Computed values

| crystal | symmetry | case | functional | result |
|---|---|---|---|---|
| tetragonal Mn1 Si1 Tb1 | P4/nmm, #129 | - | r²SCAN | resistivity–mean free path product along the worst axis 79.1 ×10⁻¹⁶ Ω m² |
| PdSe2 | C2/c | - | r²SCAN | percentage change in lattice constant a for a volume change of 1% 0.08; percent change in lattice parameter b per 1% change in volume 0.75; percent expansion of the c axis for 1% volume expansion 0.21 |
| Mg2ZrRh4Ga | P4/mmm | - | r²SCAN | Drude plasma energy ħΩ_p 4.00 eV; vF,rms 6.25 ×10⁵ m/s; ρ0 × λ 21.6 ×10⁻¹⁶ Ω m²; minimum plasma frequency 3.92 eV; largest intraband plasma frequency 4.16 eV; ρλ along the most favorable axis 19.6 ×10⁻¹⁶ Ω m² |
| La4O | Pm-3m | -0.8% biaxial strain in the (110) plane | HSE | density of states within about 0.2 eV of the Fermi energy 0.974 states/eV per atom; energy difference ΔE with respect to the unstrained lattice 1.005 meV atom⁻¹; mean biaxial stress (tension positive) -0.716 GPa |
| rhombohedral B1 S3 Se4 Y8 | R-3m, #166 | - | r²SCAN | CIELAB lightness L* 64; a* (CIELAB colour) 8; CIE b* 26; C* value in CIELAB color space 27 |
| monoclinic Pd1 S6 Ta1 Y2 | P21/m, #11 | - | r2SCAN+rVV10 | formation enthalpy -1.5 eV/atom |
| tetragonal Ag1 La2 Pd4 Si3 | P-4m2, #115 | - | r²SCAN | number of electrons in occupied 5d states per La atom 2.1; lanthanum 5d band centre (filled states only, Fermi level at zero) -2.57 eV; number of electrons in occupied 4f states per La atom 0.2; lanthanum 4f band centre (filled states only, Fermi level at zero) -2.11 eV; number of electrons in occupied 4d states per Pd atom 9.2; palladium 4d band centre (filled states only, Fermi level at zero) -3.65 eV |
| monoclinic O6 Sr2 W1 Y1 | C2/m, #12 | - | r2SCAN+U | principal EFG component Vzz at the Sr site -3.57 ×10²¹ V/m²; EFG asymmetry parameter η at the Sr site 0.13; magnitude of the Sr quadrupole coupling constant 26.3 MHz; highest ν_NQR(Sr) 4.38 MHz; principal EFG component Vzz at the Y site 4.11 ×10²¹ V/m²; EFG asymmetry parameter η at the Y site 0.90 |
| YMg3Au2 | Pmc21 | - | r²SCAN | real part of the dielectric constant at a wavelength of 633 nm -12; imaginary permittivity ε″ at 633 nm 18 |
| cubic Cs1 Rb1 S1 | F-43m, #216 | - | MS2 | calculated electronic band gap 2.4 eV |
| MgZn3O4 | Cm | (31-3) surface | r2SCAN+rVV10 | surface energy per unit area 1.4 J m⁻² |
| monoclinic Hf2 Mn1 Se6 Tl2 | C2/m, #12 | - | r2SCAN+rVV10 | average phonon frequency of the Tl atoms 43 cm⁻¹; average phonon frequency of the Mn atoms 123 cm⁻¹; average phonon frequency of the Hf atoms 101 cm⁻¹; average phonon frequency of the Se atoms 141 cm⁻¹ |
| rhombohedral F1 La2 N1 | R-3m, #166 | - | r²SCAN | resistivity–mean free path product along the worst axis 39.6 ×10⁻¹⁶ Ω m² |
| D03 FeCo3 | - | - | r²SCAN | net magnetic moment μ 2.1 μB per atom |
| monoclinic Co2 Si3 Y3 | C2/m, #12 | - | MACE-MPA-0 (machine-learned potential) | bulk modulus B 83 GPa |
| tetragonal Pb1 Te2 | I4/mcm, #140 | applied [110]–[001] shear of +4.5% | DFT-LDA | density of states within about 0.2 eV of the Fermi energy 0.150 states/eV per atom; energy difference ΔE with respect to the unstrained lattice 4.177 meV atom⁻¹; tangential stress 0.996 GPa |
| monoclinic Ho2 Mo3 Si4 | P21/c, #14 | - | r²SCAN | number of electrons in occupied 5d states per Ho atom 2.4; holmium 5d band centre (filled states only, Fermi level at zero) -3.05 eV; number of electrons in occupied 4d states per Mo atom 5.4; molybdenum 4d band centre (filled states only, Fermi level at zero) -2.63 eV; number of electrons in occupied 3p states per Si atom 2.7; silicon 3p band centre (filled states only, Fermi level at zero) -3.62 eV |
| monoclinic Ca2 Ga1 Pd2 Sn3 | Cm, #8 | - | r²SCAN | Ga-site bond length averaged over the 7 nearest neighbours 2.899 angstrom |
| monoclinic Rh1 S1 Sn1 | P21/c, #14 | absolute temperature 300 K | r²SCAN | median mean free path (MFP) of heat-conducting phonons 130 nm; κ-weighted median phonon speed 2.8 km/s; median heat-carrier lifetime 39 ps |
| monoclinic Ge2 S3 Sn2 Te1 | Pm, #6 | - | rev-vdW-DF2 | formation enthalpy -0.4 eV/atom |
| cubic ordered W0.875Mo0.125 | Im-3m, #229 | - | GGA-PBEsol | net magnetic moment μ 0.0 μB per atom |
| tetragonal Au3 Gd1 Li2 | P4/mmm, #123 | - | GGA-PBEsol | formation enthalpy -0.6 eV/atom |
| Au7Ga5 | P-1 | - | r²SCAN | cell volume per atom 18 Å^3/atom |
| tetragonal Al1 Mg3 Ti4 | P4/mmm, #123 | - | GGA-PBEsol | formation enthalpy 0.1 eV/atom |